First-principles data

1. NASICON-type TlTi2(PO4)3: r2SCAN meta-GGA one-dimensional r.m.s. amplitude of vibration of thallium atoms at 298 K 0.162 Å, one-dimensional r.m.s. amplitude of vibration of titanium atoms at 298 K 0.065 Å, one-dimensional r.m.s. amplitude of vibration of phosphorus atoms at 298 K 0.066 Å, one-dimensional r.m.s. amplitude of vibration of oxygen atoms at 298 K 0.104 Å